DFT results

ZnCrFeO4 [Imma] | r²SCAN | total spin moment 2.00 μB/formula unit
Ga<sub>2</sub>Al<sub>7</sub> [Cmmm] | r²SCAN | net magnetic moment 0.00 μB/formula unit
RbNaCdO<sub>2</sub> [C2/c] | r²SCAN | net magnetic moment 0.00 μB/formula unit
Sr<sub>2</sub>Mg<sub>3</sub>Hg<sub>5</sub> [P4/mbm] | r²SCAN | magnetic moment 0.00 μB/formula unit
MoTeSe [Pbca] | HSE06 | net magnetic moment 0.00 μB/formula unit
Mn<sub>2</sub>HfWO<sub>8</sub> [Cmmm] | HSE06 (remark: not the ground state) | magnetic moment 8.00 μB per formula unit
Cr4FeGaSi2 [I4/mcm] | r²SCAN | net magnetic moment 3.35 μB/formula unit
RhZr<sub>2</sub>N<sub>2</sub> [I4/mmm] | r²SCAN | total spin moment 0.00 μB/formula unit
ZrNbN<sub>3</sub> [Pnma] | HSE06 | net moment per formula unit 0.00 μB
1T-CrS<sub>2</sub> | PBE | magnetic moment per formula unit 2.12 μB
FeCo3Pt [P21/m] | r²SCAN | magnetic moment per formula unit 8.93 μB
FeTeI [Pmn21] | r²SCAN+rVV10 | magnetic moment 0.00 μB per formula unit